DFT results

ordered CdSe₀.₂Te₀.₈ (space group No. 160) (keeping the Hg₅SeTe₄ lattice) was studied in PET-OMat-S (machine-learned potential), where its minimum optical phonon frequency ω_min at the Γ point (imaginary modes negative) equals 21.54 cm-1.
Within rVV10, Ge₂As₂Te₅ (space group No. 164) (-1.6% isotropic strain within the (101̄0) plane) is found to have a minimum optical phonon frequency ω_min at the Γ point (imaginary modes negative) of -84.06 cm-1.
Within PET-OMat-S (machine-learned potential), Cs2PdH2 (space group I4/mmm) is found to have a minimum optical phonon frequency ω_min at the Γ point (imaginary modes negative) of 25.85 cm-1.
Within PBEsol+SOC, In₂GaAlP₄ (indium gallium aluminum phosphide) (space group No. 156) is found to have a minimum optical phonon frequency ω_min at the Γ point (imaginary modes negative) of 46.16 cm-1.